When silver cobalt oxide in #194 is calculated with r2SCAN+U, the ratio of bulk to shear moduli (K/G) is 3.14, the longitudinal wave velocity is 5.95 km s⁻¹, the v_t is 2.81 km s⁻¹, the average sound velocity is 3.16 km s⁻¹, the Debye temperature (Θ_D) is 425 K and the κ_L,min is 1.3 W/m-K.
We ran r²SCAN on HfZrZn in #69 (remark: metallic, and in good metals electrons carry most of the heat) and found that its ratio of bulk to shear moduli (K/G) is 3.33, its longitudinal wave velocity is 4.05 km s⁻¹, its v_t is 1.88 km s⁻¹, its average sound velocity is 2.11 km s⁻¹, its Debye temperature (Θ_D) is 233 K and its κ_L,min is 0.60 W/m-K.
When HfCoRh4Zn2 in P4/mmm is calculated with r²SCAN (remark: metallic, and in good metals electrons carry most of the heat), the ratio of bulk to shear moduli (K/G) is 2.57, the longitudinal wave velocity is 5.19 km s⁻¹, the v_t is 2.63 km s⁻¹, the average sound velocity is 2.94 km s⁻¹, the Debye temperature (Θ_D) is 363 K and the κ_L,min is 0.99 W/m-K.
We ran r2SCAN+U on Sc2CrVO6 in R3 and found that its ratio of bulk to shear moduli (K/G) is 2.67, its longitudinal wave velocity is 8.26 km s⁻¹, its v_t is 4.13 km s⁻¹, its average sound velocity is 4.63 km s⁻¹, its Debye temperature (Θ_D) is 626 K and its κ_L,min is 1.9 W/m-K.
We ran r²SCAN on HfFe2P2 in #164 (remark: metallic, and in good metals electrons carry most of the heat) and found that its ratio of bulk to shear moduli (K/G) is 1.69, its longitudinal wave velocity is 5.34 km s⁻¹, its v_t is 3.07 km s⁻¹, its average sound velocity is 3.41 km s⁻¹, its Debye temperature (Θ_D) is 416 K and its κ_L,min is 1.1 W/m-K.
We ran r²SCAN on ZrAuZn4 in P6/mmm (remark: metallic, and in good metals electrons carry most of the heat) and found that its ratio of bulk to shear moduli (K/G) is 2.51, its longitudinal wave velocity is 4.34 km s⁻¹, its v_t is 2.21 km s⁻¹, its average sound velocity is 2.48 km s⁻¹, its Debye temperature (Θ_D) is 293 K and its κ_L,min is 0.77 W/m-K.
We ran r2SCAN+U on Sr6YFe(BO3)6 in #148 and found that its ratio of bulk to shear moduli (K/G) is 1.82, its longitudinal wave velocity is 5.93 km s⁻¹, its v_t is 3.34 km s⁻¹, its average sound velocity is 3.72 km s⁻¹, its Debye temperature (Θ_D) is 479 K and its κ_L,min is 1.3 W/m-K.
When AuAsSe in #29 is calculated with r2SCAN+rVV10, the ratio of bulk to shear moduli (K/G) is 2.21, the longitudinal wave velocity is 2.92 km s⁻¹, the v_t is 1.55 km s⁻¹, the average sound velocity is 1.73 km s⁻¹, the Debye temperature (Θ_D) is 181 K and the κ_L,min is 0.41 W/m-K.
When BiMoO4F in #14 is calculated with r²SCAN, the ratio of bulk to shear moduli (K/G) is 2.27, the longitudinal wave velocity is 4.06 km s⁻¹, the v_t is 2.14 km s⁻¹, the average sound velocity is 2.39 km s⁻¹, the Debye temperature (Θ_D) is 287 K and the κ_L,min is 0.76 W/m-K.
When YHfPd6 in P4/mmm is calculated with r²SCAN (remark: metallic, and in good metals electrons carry most of the heat), the ratio of bulk to shear moduli (K/G) is 2.13, the longitudinal wave velocity is 4.80 km s⁻¹, the v_t is 2.58 km s⁻¹, the average sound velocity is 2.88 km s⁻¹, the Debye temperature (Θ_D) is 337 K and the κ_L,min is 0.86 W/m-K.
When V2Ir3Ga in P4/mmm is calculated with r²SCAN (remark: metallic, and in good metals electrons carry most of the heat), the ratio of bulk to shear moduli (K/G) is 2.12, the longitudinal wave velocity is 5.31 km s⁻¹, the v_t is 2.86 km s⁻¹, the average sound velocity is 3.19 km s⁻¹, the Debye temperature (Θ_D) is 396 K and the κ_L,min is 1.1 W/m-K.
When monoclinic potassium hexabromostannate is calculated with r2SCAN+rVV10, the ratio of bulk to shear moduli (K/G) is 2.63, the longitudinal wave velocity is 2.45 km s⁻¹, the v_t is 1.23 km s⁻¹, the average sound velocity is 1.38 km s⁻¹, the Debye temperature (Θ_D) is 129 K and the κ_L,min is 0.27 W/m-K.
When ZrTi4Te8 in R-3m is calculated with r2SCAN+rVV10 (remark: metallic, and in good metals electrons carry most of the heat), the ratio of bulk to shear moduli (K/G) is 1.47, the longitudinal wave velocity is 3.88 km s⁻¹, the v_t is 2.32 km s⁻¹, the average sound velocity is 2.57 km s⁻¹, the Debye temperature (Θ_D) is 254 K and the κ_L,min is 0.53 W/m-K.
We ran r²SCAN on LaSiP in #63 (remark: metallic, and in good metals electrons carry most of the heat) and found that its ratio of bulk to shear moduli (K/G) is 1.56, its longitudinal wave velocity is 5.35 km s⁻¹, its v_t is 3.14 km s⁻¹, its average sound velocity is 3.48 km s⁻¹, its Debye temperature (Θ_D) is 364 K and its κ_L,min is 0.79 W/m-K.
We ran r²SCAN on Fe2Pd3Ag in #123 (remark: metallic, and in good metals electrons carry most of the heat) and found that its ratio of bulk to shear moduli (K/G) is 3.34, its longitudinal wave velocity is 4.64 km s⁻¹, its v_t is 2.15 km s⁻¹, its average sound velocity is 2.42 km s⁻¹, its Debye temperature (Θ_D) is 295 K and its κ_L,min is 0.84 W/m-K.
We ran r²SCAN on Y3Tl5 in #63 (remark: metallic, and in good metals electrons carry most of the heat) and found that its ratio of bulk to shear moduli (K/G) is 2.53, its longitudinal wave velocity is 3.04 km s⁻¹, its v_t is 1.55 km s⁻¹, its average sound velocity is 1.73 km s⁻¹, its Debye temperature (Θ_D) is 173 K and its κ_L,min is 0.38 W/m-K.
We ran r²SCAN on YMn2Si2C in #123 (remark: metallic, and in good metals electrons carry most of the heat) and found that its ratio of bulk to shear moduli (K/G) is 1.30, its longitudinal wave velocity is 6.84 km s⁻¹, its v_t is 4.21 km s⁻¹, its average sound velocity is 4.65 km s⁻¹, its Debye temperature (Θ_D) is 577 K and its κ_L,min is 1.5 W/m-K.
When Ta4ZnAlC2 in P-6m2 is calculated with r²SCAN (remark: metallic, and in good metals electrons carry most of the heat), the ratio of bulk to shear moduli (K/G) is 1.77, the longitudinal wave velocity is 5.35 km s⁻¹, the v_t is 3.04 km s⁻¹, the average sound velocity is 3.38 km s⁻¹, the Debye temperature (Θ_D) is 415 K and the κ_L,min is 1.1 W/m-K.
We ran r²SCAN on Sr2CaPt7Al2 in R-3m (remark: metallic, and in good metals electrons carry most of the heat) and found that its ratio of bulk to shear moduli (K/G) is 2.29, its longitudinal wave velocity is 4.13 km s⁻¹, its v_t is 2.17 km s⁻¹, its average sound velocity is 2.43 km s⁻¹, its Debye temperature (Θ_D) is 271 K and its κ_L,min is 0.66 W/m-K.
We ran r2SCAN+U on GdMo16O44 in #1 and found that its ratio of bulk to shear moduli (K/G) is 1.29, its longitudinal wave velocity is 4.19 km s⁻¹, its v_t is 2.59 km s⁻¹, its average sound velocity is 2.85 km s⁻¹, its Debye temperature (Θ_D) is 339 K and its κ_L,min is 0.83 W/m-K.
We ran r²SCAN on antiperovskite Fe3SnN in Pm-3m (remark: metallic, and in good metals electrons carry most of the heat) and found that its ratio of bulk to shear moduli (K/G) is 1.80, its longitudinal wave velocity is 5.50 km s⁻¹, its v_t is 3.11 km s⁻¹, its average sound velocity is 3.46 km s⁻¹, its Debye temperature (Θ_D) is 450 K and its κ_L,min is 1.2 W/m-K.
We ran r2SCAN+rVV10 on C18H12O14Yb2 in #2 and found that its ratio of bulk to shear moduli (K/G) is 2.46, its longitudinal wave velocity is 4.37 km s⁻¹, its v_t is 2.24 km s⁻¹, its average sound velocity is 2.51 km s⁻¹, its Debye temperature (Θ_D) is 342 K and its κ_L,min is 1.0 W/m-K.
We ran r²SCAN on Mg2Ir5ZnSi2 in #127 (remark: metallic, and in good metals electrons carry most of the heat) and found that its ratio of bulk to shear moduli (K/G) is 2.79, its longitudinal wave velocity is 4.84 km s⁻¹, its v_t is 2.38 km s⁻¹, its average sound velocity is 2.68 km s⁻¹, its Debye temperature (Θ_D) is 325 K and its κ_L,min is 0.89 W/m-K.
When SrLaZnRuO6 in #7 is calculated with r²SCAN, the ratio of bulk to shear moduli (K/G) is 2.53, the longitudinal wave velocity is 6.03 km s⁻¹, the v_t is 3.07 km s⁻¹, the average sound velocity is 3.44 km s⁻¹, the Debye temperature (Θ_D) is 443 K and the κ_L,min is 1.3 W/m-K.